DFT results

With r²SCAN, we obtain for ScCr2AsO8 (space group Imm2, #44) a unit cell volume of 239.3 Å³, a number of formula units Z of 2 and a volume per atom of 9.970 Å³.
Calculations on In2GaAlP4 (space group Cm, #8) with PET-MAD-S 1.6 (machine-learned potential) yield a unit-cell volume (32 atoms) of 732.6 Å³.